Simulation summary

1. LiMn2F7 (C2/c): r2SCAN+U specific energy as a cathode for Li 576 Wh/kg